Calculated properties

With r²SCAN, we obtain for Sc3RhAg2 (#65) a nearest-neighbour bond length d(Sc–Rh) of 2.78 Å and a nearest-neighbour bond length d(Sc–Ag) of 2.86 Å.

With r²SCAN with spin–orbit coupling, we obtain for Cs2NaIrH6 (#164) a valence-band spin-splitting energy of 0.00 meV, a valence-band spin-splitting constant of 0.00 eV Å, a spin-splitting energy ΔE (CB) of 0.00 meV and a CB spin-splitting coefficient α of 0.00 eV Å.

With SCAN+rVV10, we obtain for RhPd8 (#139) a DOS near EF (about ±0.4 eV) of 1.722 states/eV per atom.

With r²SCAN+rVV10, we obtain for Rb2TlAgCl4 (#63) a principal EFG component Vzz at the Rb site of 2.56 ×10²¹ V/m², an EFG asymmetry parameter η at the Rb site of 0.37, a magnitude of the Rb quadrupole coupling constant of 8.28 MHz, a highest Rb NQR frequency of 4.23 MHz, a principal EFG component Vzz at the Tl site of -5.47 ×10²¹ V/m² and an EFG asymmetry parameter η at the Tl site of 0.05.